Q: What does r2SCAN meta-GGA give for the La2MgRhO6(001) surface in #14 (outermost layer 2 O, subsurface MgRh)?
A: The work function is 4.96 eV.